First-principles data

| formula | space group | case | theory | remark | result | measured |
|---|---|---|---|---|---|---|
| Y2Sc2AlN5 | R3m | +2% uniaxial strain along [1-100] | rev-vdW-DF2 | - | calculated smallest direct gap 0.957 eV | - |
| CaBi4O6Br2 | I4/mmm, no. 139 | - | HSE06+D3(BJ) | doubtful | calculated smallest direct gap 0.923 eV | - |
| LiNbO3-type zinc metatitanate | R3c, no. 161 | +1.6% uniaxial strain along [1-100], other dimensions held | hybrid DFT (HSE06) | - | calculated smallest direct gap 4.600 eV | unstrained ZnTiO3 (R-3): band gap = 3.1 eV |
| AgCdAlSe3 | Cm, no. 8 | - | hybrid DFT (HSE06) | - | calculated smallest direct gap 1.383 eV | - |
| ordered BeSn0.5Ge0.5As2 | I-4, no. 82 | - | RS-DDH | - | calculated smallest direct gap 1.466 eV | - |
| CBr4 | I-42m | - | DD-r²SCANH+SOC | - | calculated smallest direct gap 5.970 eV; median energy of the optical transitions 12.84 eV | - |
| barium hexafluorostannate (BaSnF6) | Fm-3m, no. 225 | -0.8% biaxial strain in the (001) plane | DD-r²SCANH+SOC | - | calculated smallest direct gap 12.90 eV | - |
| Pb3Sn2SeTe4 | I4mm, no. 107 | - | DFT (r2SCAN) | - | calculated smallest direct gap 0.427 eV | - |
| C2F6O3 | P-1, no. 2 | - | r²SCAN+D3(BJ) | - | calculated smallest direct gap 5.537 eV | - |
| ordered K2Si0.5Ge0.5P2 | I222, no. 23 | -1% uniaxial strain along [001] | HISS | - | calculated smallest direct gap 2.563 eV | - |
| Be4Si3CN8 | C2, no. 5 | - | B3LYP | - | calculated smallest direct gap 5.490 eV | - |
| KIrS2 | R-3m | (11-20) surface, 7.4 Å film | DFT (r2SCAN) | - | calculated smallest direct gap 0.751 eV | - |
| CdInPS | R3m, no. 160 | - | DFT (PBEsol) | - | calculated smallest direct gap 0.647 eV | - |
| C7H7FN2S | P-1 | at 2 GPa | r²SCAN+D4 | - | calculated smallest direct gap 3.556 eV | - |
| ordered Hf0.5Ti0.5O2 | I41/amd, no. 141 | - | r²SCANh | - | calculated smallest direct gap 4.952 eV | - |
| ordered Ge0.25Si0.75O2 | P-4, no. 81 | - | DFT (PBEsol) | - | calculated smallest direct gap 5.164 eV | - |